Computed values

[HSE06+D3] tetradymite-type Sb2Te2Se: cell volume V (hexagonal axes) = 443.4 Å³, number of atoms in the cell = 15, volume per atom = 29.56 Å³
[r2SCAN] hexagonal MgZrSe2 [P6_3/mmc, no. 194]: cell volume = 161.9 Å³, number of atoms in the cell = 8
[MACE-MPA-0 (machine-learned potential)] monoclinic Hf2Zr2SiN3 [C2/m, no. 12] (remark: doubtful): unit cell volume (Z = 2) = 217.5 Å³
[r2SCAN] cubic CuBC4N4 [P-43m, no. 215]: cell volume V (10 atoms) = 156.2 Å³
[r2SCAN] cubic InF [Fm-3m, no. 225]: unit cell volume = 165.1 Å³, number of formula units Z = 4
[r2SCAN] orthorhombic NaGdIn11Al3F24 [Cmmm, no. 65]: unit cell volume (80 atoms) = 1366 Å³
[PBEsol] tetragonal SbBN2 [P-4m2, no. 115]: volume of the unit cell (4 atoms) = 41.42 Å³
[r2SCAN] monoclinic Li3Ga3Te2O12 [P2, no. 3]: unit cell volume = 221.4 Å³, number of formula units Z = 1, volume per atom = 11.07 Å³
[r2SCAN] cubic WMo3 [Fm-3m, no. 225]: unit-cell volume = 251.4 Å³, number of formula units Z = 4
[r2SCAN] Ta2MoIr [P4/mmm]: cell volume = 65.32 Å³, number of atoms in the cell = 4
[r2SCAN] InGaAlP3 [Pmm2]: unit-cell volume = 264.7 Å³, number of formula units Z = 2
[r²SCAN+rVV10] BaZnTiSe4 [P4/nbm]: cell volume (Z = 2) = 407.3 Å³, volume per atom = 29.09 Å³
[r2SCAN] orthorhombic GaCr3N2 [Cmcm, no. 63]: unit cell volume (24 atoms) = 258.2 Å³
[optB86b-vdW] cubic Ca2Sn: unit cell volume (Z = 4) = 421.6 Å³
[PBEsol] trigonal GeSiC [P3m1, no. 156]: volume of the conventional unit cell = 82.66 Å³, number of atoms in the cell = 6
[r²SCAN+rVV10] orthorhombic SrCaHf2O6 [Pmn2_1, no. 31]: unit cell volume = 261.4 Å³, number of formula units Z = 2
[r²SCAN+SOC] rhombohedral InGa5TlSb7 [R3m, no. 160]: conventional cell volume (hexagonal axes, Z = 3) = 1297 Å³
[PBE+D3(BJ)] LiH2N [Pccn]: cell volume V (16 atoms) = 113.5 Å³
[HSE06] triclinic LuMgV2O6 [P1, no. 1]: volume of the unit cell (Z = 1) = 106.2 Å³, volume per atom = 10.62 Å³
[PBEsol] La2CdPbO4Br2 [Amm2]: cell volume V (20 atoms) = 425.7 Å³
[r²SCAN+rVV10] K4ZnP2 [R-3m]: unit cell volume (hexagonal axes, Z = 3) = 700.4 Å³
[LAK] alpha-quartz GeO2 [P3_221, no. 154]: unit cell volume = 123.6 Å³, number of formula units Z = 3, volume per atom = 13.73 Å³
[r2SCAN] monoclinic Ba3In3N5 [C2/c, no. 15]: cell volume V (Z = 8) = 1778 Å³
[r2SCAN] hexagonal Ca2Si [P6_3/mmc, no. 194]: volume of the conventional unit cell (Z = 2) = 155.5 Å³, volume per atom = 25.92 Å³
[PBEsol] VSiCSn [P3m1]: unit cell volume = 69.06 Å³, number of formula units Z = 1, volume per atom = 17.27 Å³
[PET-OMat-S (machine-learned potential)] monoclinic SnGe4STe4 [Cm, no. 8]: volume of the conventional unit cell = 562.2 Å³, number of atoms in the cell = 20
[r2SCAN] cubic TiPdNiGa [F-43m, no. 216]: unit-cell volume = 220.1 Å³, number of atoms in the cell = 16, volume per atom = 13.75 Å³
[PBE+D3(BJ)] Ga2SSe [P-6m2]: volume of the unit cell (8 atoms) = 184.5 Å³
[r2SCAN] tetragonal Al4GaN4As [I-4m2, no. 119]: cell volume V = 249.7 Å³, number of atoms in the cell = 20
[HSE06] rhombohedral BiBO3 [R-3c, no. 167]: volume of the unit cell (hexagonal axes) = 390.6 Å³, number of atoms in the cell = 30
[r²SCAN+rVV10] OsAs4 [P21/c]: volume of the conventional unit cell (10 atoms) = 187.1 Å³
[r2SCAN] monoclinic Pb2ScSbO6 [C2/c, no. 15]: cell volume = 534.4 Å³, number of atoms in the cell = 40, volume per atom = 13.36 Å³